Computed values

compound & space group & system & theory & remark & low-frequency dielectric constant & expt. \\
\hline
Zn2BeO3 & Imm2 & - & r2SCAN meta-GGA & - & 8.9 & - \\
AlSe & P-6m2 & - & r²SCAN and r²SCAN+rVV10 & - & 7.7 & - \\
BaNd2ZnO5 & I4/mcm & - & r2SCAN meta-GGA & - & 24.3 & static permittivity 22.6 (ceramic, at 8.9 GHz) \\
MgAl4S7 & Pmn21 & - & r2SCAN meta-GGA & - & 7.9 & - \\
SrCrSeO6 & C2 & - & r²SCAN and HSE06 & - & 12.1 & - \\
AgPS & Pnma & - & r2SCAN meta-GGA & - & 11.1 & - \\
SrCaHgF6 & Imm2 & - & r2SCAN meta-GGA & - & 8.4 & - \\
AuGaS2 & Ibam & - & r²SCANh & - & 7.4 & - \\
SrNi(SeO4)2 & R-3 & - & r²SCAN+U and HSE06 & - & 10.1 & - \\
LaInSe2 & Pmn21 & - & GGA-PBEsol & doubtful & 28.0 & - \\
PdTeO3 & P21/m & - & r²SCAN and r²SCAN+rVV10 & - & 9.5 & - \\
SiGeO4 & P1 & (100) plane strained biaxially by +0.5% & r2SCAN meta-GGA & - & 5.2 & - \\
Co(SO4)F & P-1 & - & r²SCAN+U and HSE06 & - & 9.8 & - \\
B2AsP & I-42d & - & r2SCAN meta-GGA & - & 9.2 & - \\
Na3Ag2AuF6 & C2/m & +0.8% biaxial strain in the (001) plane & GGA-PBEsol & - & 5.8 & - \\
Ba3SrHf2Se6S2 & C2 & - & GGA-PBEsol & - & 11.2 & - \\
Cs2TeO4 & I4/mmm & fixed Rb2TeO4 cell & GGA-PBEsol & - & 17.3 & - \\
La2MgIrO6 & R-3 & - & PBEsol+U & - & 24.2 & - \\
Mg2GaBiO6 & R3 & -4.5% biaxial strain in the (10-10) plane & GGA-PBEsol & - & 13.2 & - \\
Cd2Sb2O7 & Imma & - & r2SCAN meta-GGA & - & 17.8 & - \\
LaGaSe2 & Cm & - & r²SCAN and r²SCAN+rVV10 & - & 22.0 & - \\
CaCdC2O6 & R-3 & - & r²SCAN+D3(BJ) & - & 9.2 & - \\
GeTa3(PO4)6 & R3 & - & PBEsol+U & - & 10.2 & - \\
La3Ga5O12 & Ia-3d & - & r2SCAN meta-GGA & - & 13.5 & - \\
AgScCr2O8 & I-4m2 & - & r2SCAN meta-GGA & - & 19.6 & - \\
InAlP2 & I-42d & - & r2SCAN meta-GGA & - & 11.0 & - \\
RhSbO4 & I41md & - & r2SCAN meta-GGA & - & 12.0 & - \\
clinopyroxene CaFeGe2O6 & - & - & r²SCAN+U and HSE06 & - & 10.5 & - \\
BaCr2S4 & Pmmn & - & r²SCAN and HSE06 & - & 10.9 & - \\
Y2CoRhO6 & P21/c & - & r²SCAN+U & - & 16.2 & - \\
Sr2YMoO6 & C2/m & - & r²SCAN+U and HSE06 & - & 33.5 & - \\
MnTaWO6 & P42nm & - & r²SCAN+U and HSE06 & - & 38.1 & - \\